Calculations on NbB (space group Fm-3m) with PBEsol yield a cell volume (8 atoms) of 95.75 Å³.

Calculations on Ge$_{6}$S$_{5}$Se (space group P-3m1) with r2SCAN+SOC yield a unit cell volume of 240.5 Å³ and a number of atoms in the cell of 12.

With PBEsol, we obtain for CoRh$_{2}$Ni$_{3}$Zn$_{6}$ (space group Immm) a cell volume (24 atoms) of 288.7 Å³ and a volume per atom of 12.03 Å³.

Calculations on Mg$_{2}$TaPt$_{4}$Si$_{3}$ (space group P-4m2) with PET-OMat-S (machine-learned potential) yield a unit cell volume of 172.9 Å³ and a number of formula units Z of 1.

Calculations on 2H-BaNiO3 (space group P63/mmc) with TPSS yield a cell volume (Z = 2) of 133.1 Å³ and a volume per atom of 13.31 Å³.

With PBEsol, we obtain for Ru3Mo2NiCu2 (space group C222) a volume of the conventional unit cell (16 atoms) of 208.4 Å³ and a volume per atom of 13.02 Å³.

With r2SCAN+rVV10, we obtain for Ba$_{24}$Th$_{7}$TiS$_{56}$ (space group Amm2) a unit-cell volume of 4903 Å³, a number of atoms in the cell of 176 and a volume per atom of 27.86 Å³.

Calculations on L12 TiAl$_{3}$ (space group Pm-3m) with r2SCAN-L yield a volume of the unit cell (Z = 1) of 61.10 Å³.

Calculations on Bi$_{2}$BeTa$_{2}$O$_{9}$ (space group Cc) with r²SCAN yield a unit-cell volume (56 atoms) of 710.1 Å³ and a volume per atom of 12.68 Å³.

Calculations on matlockite-type YOCl with MACE-MPA-0 (machine-learned potential) yield a unit cell volume of 101.3 Å³, a number of atoms in the cell of 6 and a volume per atom of 16.88 Å³.

Calculations on MgSiO$_{3}$ (space group Pbcn) with SevenNet-0 (machine-learned potential) yield a volume of the conventional unit cell of 446.1 Å³, a number of formula units Z of 8 and a volume per atom of 11.15 Å³.

Calculations on SrAl$_{2}$ (space group I4$_{1}$/amd) with PET-MAD-S 1.6 (machine-learned potential) yield a unit-cell volume (12 atoms) of 328.4 Å³.